First-principles data

We ran optB88-vdW on Hf₂BSe (R3m) and found that its volume of the conventional unit cell (hexagonal axes) is 204.5 Å³, its number of formula units Z is 3 and its volume per atom is 17.04 Å³.
When lithium metasilicate (C2/m) is calculated with r²SCAN, the conventional cell volume (24 atoms) is 179.8 Å³.
When cesium hexafluoroaurate (R3̄m) is calculated with r²SCAN, the cell volume (hexagonal axes, 24 atoms) is 450.0 Å³.
We ran PBE on Sn4SiGe3 (Pm) and found that its unit cell volume is 239.4 Å³ and its number of formula units Z is 1.
When PtNi₅ (P6̄m2) is calculated with MEAM (force field), the volume of the conventional unit cell is 71.25 Å³ and the number of formula units Z is 1.
We ran r²SCAN on Cu₃Au₂ (Immm) and found that its unit cell volume is 140.6 Å³ and its number of atoms in the cell is 10.
When W2Rh3Co3 (Amm2) is calculated with PET-OMat-S (machine-learned potential), the volume of the unit cell is 209.8 Å³ and the number of atoms in the cell is 16.
We ran PBE on anatase-type zirconia and found that its unit cell volume is 174.9 Å³ and its number of formula units Z is 4.